Calculated properties

ordered HgSe$_{0.5}$S$_{0.5}$ (P$\bar{4}$m2, #115) by HSE06 (remark: doubtful: it includes the strain energy of another functional's geometry) → energy of mixing from HgS and HgSe in the F-43m structure 6.605 meV/atom